Simulation summary

## ZrYP₂ (space group R-3m)
r²SCAN results
ħω_p: 4.97 eV
root-mean-square Fermi velocity: 7.03 ×10⁵ m/s
ρ0λ product: 14.7 ×10⁻¹⁶ Ω m²
smallest principal plasma frequency: 4.85 eV
ωp,max: 5.03 eV
ρλ along the most favorable axis: 14.5 ×10⁻¹⁶ Ω m²

## IrInBiO₆ (space group P-31c)
r²SCAN results
bulk modulus B0: 121 GPa